Calculated properties

Compound; Symmetry; Case; Theory; Remark; Result
Yb(NO3)3; #14; -; r²SCAN+rVV10; -; net spin moment 0.00 μB/atom
C8H6CdClN3O3S; #4; -; r²SCAN+rVV10; -; "energy above the ground-state hull 251 meV/atom; cohesive energy Ec 4.88 eV atom⁻¹; ρ_calc 2.38 g/cc"
TiWNi2Zn2; #164; -; AM05; -; density of states within about 0.2 eV of the Fermi energy 0.425 states/eV per atom
ordered ZnSnSb1.5P0.5; #5; (001) surface plane, terminated by half a plane of Sb over Zn, from the bulk band edges; HSE06; -; surface electron affinity χ 4.02 eV
LiInNpCl6; P-31c; -; HSE06; -; theoretical smallest valence-to-conduction band separation at the same k-point 2.12 eV
CaZrAu2Ga2; #187; neutral Zr vacancy (VZr); r2SCAN; -; change in net magnetic moment per vacancy 0.00 Bohr magnetons
wurtzite GaN; P63mc; vacancy of N next to interstitial H; r2SCAN; the atom fills the vacancy; E_bind (energy cost of separating the pair) for (V(N)–H(i))²⁺ formed from V(N)⁺ + H(i)⁺ 0.85 eV
Sc4SbTe3; #139; -; r²SCAN+rVV10; -; "ρ_calc 5.65 g/cc; E_compound − E_competing phases 50 meV/atom; cohesive energy Ec 4.67 eV atom⁻¹; density of states at the Fermi level 0.58 per eV per atom"
Sr2MnTiO5; #46; -; r²SCAN+U; without LO-TO splitting; highest optical phonon frequency at Γ 777 cm-1
NaLi2ScP2; P-3m1; -; HSE06; -; theoretical Eg^dir 1.834 eV
ZnGa2SiAs4; #121; -; r2SCAN; -; "Si–As nearest-neighbor distance 2.37 Å; Ga–As nearest-neighbor distance 2.45 Å; Zn–As nearest-neighbor distance 2.45 Å"
InNbO3; #148; -; HSE06; -; theoretical electronic band gap 1.54 eV
Hf4FeGa; #124; (101) surface plane, 8.3 Å thin film; HSE06; -; theoretical electronic band gap 0.00 eV
Sr3Cu2O7; #139; -; HSE06; -; theoretical electronic band gap 0.00 eV
V13Mn2; P-1; -; r2SCAN; -; "vanadium 3d occupation number per atom 4.0; occupied V 3d band center relative to the Fermi level -1.50 eV; manganese 3d occupation number per atom 6.0; occupied Mn 3d band center relative to the Fermi level -1.80 eV"
Cu2Mg(PO4)2; #1; -; r2SCAN; -; "m*_DOS (electrons) 25 m0; conduction-band effective DOS at room temperature 3.1e+21 cm^-3; CB1–CB2 separation within the CBM spin channel 0.19 eV; valence-band hole effective mass 4.8 m0; hole DOS mass mdh 8.0 m0; effective valence band density of states (300 K) 5.7e+20 cm^-3"
Sc3PSe2; C2/c; on the lattice of Sc3PS2; r2SCAN; -; density of states within about 0.4 eV of the Fermi energy 0.388 states/eV per atom
Pt3Au2; #164; (11-20) biaxial strain, ε = +2%; EAM (force field); -; softest optical mode frequency at q = 0 (negative if unstable) 34.79 cm-1
titanium monoxide; #225; -; r2SCAN; -; net spin moment 0.00 μB/atom
Cu(111) coating on Li3PO4(110) (lithiophosphate structure); -; -; r²SCAN+rVV10; this method failed a lab check: a work of adhesion's change between two substrates; "W_sep 0.48 J/m^2; W_adh (upper limit 2 × metal surface energy) 0.48 J/m^2; wetting angle θ 138 deg"
YScW2N6; #15; -; r2SCAN; -; formation energy from the elements -1.15 eV atom⁻¹
Ni2MnGa; #139; -; r2SCAN; -; "average QTAIM atomic volume of Ni 12.5 Å^3; average QTAIM atomic volume of Mn 10.6 Å^3; average QTAIM atomic volume of Ga 12.3 Å^3"
MgAgF4; P21/c; (001) surface, 5.4 Å film; PBEsol; -; γ_surf 0.44 J/m^2
As2SSe2; #166; sheet, 3 monolayers; HSE06+D3; -; surface ionization potential 5.44 eV
Pd2Te; #62; -; r2SCAN; -; "average QTAIM atomic volume of Pd 17.6 Å^3; average QTAIM atomic volume of Te 21.9 Å^3"
CrTi2V3(PO4)6; #1; -; r²SCAN+U shifted to the HSE06 gap; -; "RI (long-wavelength limit) 1.79; high-frequency dielectric constant 3.20; real part of the complex refractive index at 589 nm 1.83; long-wavelength birefringence 0.086; Δn(589 nm) 0.091; Abbe number 25"
cubic ZnSe(110) on top of monoclinic La2Si2O7(011); -; -; r²SCAN+rVV10 with HSE06 band edges; -; "valence band discontinuity ΔEv (positive if higher in ZnSe) 1.76 eV; conduction band discontinuity ΔEc (positive if higher in ZnSe) -2.85 eV"
CoPtGeSi; Pmc21; -; LAK; -; density of states within about 0.2 eV of the Fermi energy 0.176 states/eV per atom
lanthanum titanium trioxide; #2; neutral La vacancy (VLa), 30-atom simulation cell, with respect to the elemental phases; PBEsol; -; E_form 4.29 eV
Ag3Sb3O6(PO4)2; P21/c; -; r2SCAN; -; "silver 4d occupation number per atom 9.9; barycentre of the filled part of the Ag 4d band referenced to the valence band edge Ev -1.07 eV; antimony 5s occupation number per atom 0.7; barycentre of the filled part of the Sb 5s band referenced to the valence band edge Ev -9.81 eV; antimony 5p occupation number per atom 1.1; barycentre of the filled part of the Sb 5p band referenced to the valence band edge Ev -6.46 eV"
Ca2Rh12Si7; #174; -; r2SCAN; -; "plasma frequency 1.96 eV; rms band velocity at the Fermi level 2.13 ×10⁵ m/s; ρλ 30.8 ×10⁻¹⁶ Ω m²; lowest plasma frequency ωp 1.77 eV; largest principal plasma frequency 2.30 eV; resistivity × MFP along the best axis 19.8 ×10⁻¹⁶ Ω m²"
IGZO; #10; defect pair of a Ga-on-Zn antisite and a H interstitial defect (Ga(Zn)–H(i)), ordered arrangement of the alloy atoms; HSE06; -; E_bind (energy cost of separating the pair) for (Ga(Zn)–H(i))²⁺ formed from Ga(Zn)⁺ + H(i)⁺ -0.48 eV